Computed values

Calculations on Cu2Zn7Ga2 in C2/m with DFT (r2SCAN) (remark: elastically unstable) yield a C46 of -4.4 GPa.

With r²SCAN+rVV10 shifted to the HSE06 gap, we obtain for Sr8Ge3N4 in Cc a theoretical absorption threshold measured from the band-gap energy of 0.28 eV, a direct absorption onset at α = 10 μm⁻¹ of 1.79 eV, a direct contribution to the absorption coefficient at 589 nm of 37 per μm and a photovoltaic efficiency limit of a 0.5 μm film from direct optical transitions of 22.4 %.

With HSE06 + SOC, we obtain for electrons in YBO2Se in Cmc21 a (S²σ/τ)_max at room temperature of 11 ×10¹⁰ W/(m K² s), a (S²σ/τ)_max at T = 600 K of 30 ×10¹⁰ W/(m K² s) and a (S²σ/τ)_max at T = 900 K of 51 ×10¹⁰ W/(m K² s).

Calculations on BaLa8Co4 in I4/m with DFT (r2SCAN) yield a barium 5d density of states at the Fermi energy per eV per barium atom of 1.15, a lanthanum 5d density of states at the Fermi energy per eV per lanthanum atom of 0.70, a lanthanum 4f density of states at the Fermi energy per eV per lanthanum atom of 0.067 and a cobalt 3d density of states at the Fermi energy per eV per cobalt atom of 0.22.